Simulation summary

[r2SCAN] In₃Sc₄Ge [Pmm2, no. 25]: mean Bader charge on scandium atoms = 1.47 e, mean Bader charge on indium atoms = -1.39 e, mean Bader charge on germanium atoms = -1.69 e
[r2SCAN] Er2FeSi2 [C2/m]: mean Bader charge on erbium atoms = 1.47 e, mean Bader charge on iron atoms = -0.39 e, mean Bader charge on silicon atoms = -1.27 e
[r2SCAN] Pt₂PdYSi₂ [P-3m1, no. 164]: mean Bader charge on yttrium atoms = 1.88 e, mean Bader charge on palladium atoms = -0.20 e, mean Bader charge on platinum atoms = -1.79 e, mean Bader charge on silicon atoms = 0.95 e
[r2SCAN+rVV10] C₁₅H₁₀BrFO₂S [P-1, no. 2]: mean Bader charge on carbon atoms = 0.07 e, mean Bader charge on hydrogen atoms = 0.08 e, mean Bader charge on oxygen atoms = -1.24 e, mean Bader charge on sulfur atoms = 1.41 e, mean Bader charge on bromine atoms = -0.07 e, mean Bader charge on fluorine atoms = -0.70 e
[r2SCAN+rVV10] AsTeSe₂ [P1, no. 1]: mean Bader charge on arsenic atoms = 0.54 e, mean Bader charge on tellurium atoms = 0.20 e, mean Bader charge on selenium atoms = -0.37 e
[r2SCAN] Al₂₀Cr₂Ca [Fd-3m, no. 227]: mean Bader charge on calcium atoms = 1.25 e, mean Bader charge on chromium atoms = -1.50 e, mean Bader charge on aluminum atoms = 0.09 e
[r2SCAN] GaNi₃Ca₂ [P6₃/mmc, no. 194]: mean Bader charge on calcium atoms = 1.25 e, mean Bader charge on nickel atoms = -0.72 e, mean Bader charge on gallium atoms = -0.35 e
[r2SCAN] Ni₂YLaGe₂ [P-3m1, no. 164]: mean Bader charge on lanthanum atoms = 1.51 e, mean Bader charge on yttrium atoms = 1.75 e, mean Bader charge on nickel atoms = -0.66 e, mean Bader charge on germanium atoms = -0.97 e
[r2SCAN] V4AuSnC2 [P-6m2]: mean Bader charge on vanadium atoms = 1.29 e, mean Bader charge on gold atoms = -0.90 e, mean Bader charge on tin atoms = -0.61 e, mean Bader charge on carbon atoms = -1.84 e
[r2SCAN+rVV10] C₁₅H₁₂FN₃O [P2₁, no. 4]: mean Bader charge on carbon atoms = 0.17 e, mean Bader charge on hydrogen atoms = 0.09 e, mean Bader charge on oxygen atoms = -1.19 e, mean Bader charge on nitrogen atoms = -0.55 e, mean Bader charge on fluorine atoms = -0.69 e
[r2SCAN] PdNi₂Se₄ [P-1, no. 2]: mean Bader charge on nickel atoms = 0.44 e, mean Bader charge on palladium atoms = 0.26 e, mean Bader charge on selenium atoms = -0.29 e
[r2SCAN] Mg2InVO6 [R3]: mean Bader charge on magnesium atoms = 1.76 e, mean Bader charge on indium atoms = 1.94 e, mean Bader charge on vanadium atoms = 2.37 e, mean Bader charge on oxygen atoms = -1.31 e